{"formula": "BaSrHgAs2", "sg": "Cmc21", "xc": "r2SCAN meta-GGA", "electron effective mass [m_e]": 0.12}